Crystal & Space group & Case & Functional & Remark & Theoretical band gap [eV] \\
\hline
MgNbVO6 & Cm & - & r2SCAN & - & 2.81 \\
V$_{2}$MoRe & F$\bar{4}$3m & - & PBEsol+SOC & - & 0.00 \\
BaSr$_{2}$Al$_{2}$As$_{4}$ & C2/m & - & HSE06 & - & 0.81 \\
Co$_{2}$ZnSn$_{4}$ & R$\bar{3}$m & - & r2SCAN & - & 0.00 \\
InGa$_{4}$P$_{2}$As$_{3}$ & Imm2 & -4.5% (001) biaxial strain, out-of-plane dimension fixed & r2SCAN & - & 1.26 \\
AlSiO$_{2}$N & Cc & - & r2SCAN & - & 5.18 \\
NdGdS$_{3}$ & Cmcm & - & r2SCAN & 4f levels left out & 0.88 \\
fluorite americium dioxide & - & (001)-plane biaxial strain: +2.25% & r2SCAN & doubtful & 0.00 \\